Q: What does r2SCAN+rVV10 give for CeScI₄ (#10)?
A: The saturation magnetisation μ_0M_s is 0.15 T and the degree of spin polarisation at the Fermi energy is 76 %.

Q: What does PBEsol give for TaHfWMo (#99) (keeping the TaNbWMo lattice)?
A: The computed electronic band gap is 0.00 eV.

Task: estimate the r2SCAN result for NbMnB₄ (#191).
Answer: Nb-4d N(E_F) per eV per Nb atom 0.59, Mn-3d N(E_F) per eV per Mn atom 0.62 and B-2p N(E_F) per eV per B atom 0.094

Q: What does PBEsol+DMFT at 600 K give for BiCo2O6 (P-31m)?
A: The magnetic-ion contribution to the states at the poorer edge of the DMFT gap (0 if there is no gap or a wide band sets it) is 0.00 %.

Q: What does r2SCAN give for Zr₃Pt₄Si₄ (#71)?
A: The ε′(633 nm) is 6.9 and the imaginary relative permittivity (2nk) at 633 nm is 18.

Experiment gives Cu(IO3)2 (α, P21) a refractive index of 2 (single crystal, at 589 nm, greatest principal value).
Task: estimate the r2SCAN+rVV10 shifted to the HSE06 gap result for Cu(IO₃)₂ (#11).
Answer: refractive index in the long-wavelength limit 2.03, optical dielectric constant 4.13, index of refraction at 589 nm 2.08, birefringence Δn at long wavelengths 0.174, optical anisotropy Δn (589 nm) 0.188 and Abbe number V_d 29

Task: estimate the r2SCAN+U shifted to the HSE06 gap result for ZnAlMoO₄ (#63).
Answer: refractive index n along [100] at λ = 589 nm 2.01, RI at 589 nm (along b) 2.06 and RI at 589 nm (along c) 2.09

Q: What does HSE06 give for Sc₃GeTe₂ (#70)?
A: The computed E_g^SOC is 0.00 eV.

Task: estimate the r2SCAN shifted to the HSE06 gap + spin-orbit coupling result for Bi₂O₂(SO₃) (#1).
Answer: refractive index at 589 nm at 48° to the c axis 2.28, index of refraction at 32° to the b-axis for a wavelength of 589 nm 2.40 and refractive index at 589 nm at 42° to the c axis 2.51

Task: estimate the r2SCAN+rVV10 with HSE06 band edges result for a vacancy on the Sb sublattice (V_{Sb}) in ordered In₀.₂Al₀.₈Sb (#44) (2b position, fractional coordinates 0, 0.5, 0.22) (remark: further charges may be stable).
Answer: number of unpaired electrons in the +1 charge state 0.00, number of unpaired electrons in the -1 charge state 0.00, number of unpaired electrons in the -2 charge state 1 and number of unpaired electrons in the -3 charge state 0.00

Task: estimate the HSE06 result for ordered In₀.₅Ga₁.₅Ge₂O₇ (#166).
Answer: mass density 6.506 g/cm³, mean NN distance 1.904 angstrom, lattice parameter a 6.741 angstrom, unit cell dimension c 16.32 angstrom, average distance from In to its 2 nearest neighbors 2.199 angstrom and average distance from Ga to its 2 nearest neighbors 2.014 angstrom

Q: What does r2SCAN+rVV10 give for ZnS(100) [F4̄3m] on Bi₂Ti₄O₁₁(100) [C2/c]?
A: The work of separation per unit area is 0.37 J/m², the smallest cross-interface atomic separation is 1.98 angstrom and the potential step due to the interface dipole is 0.70 eV.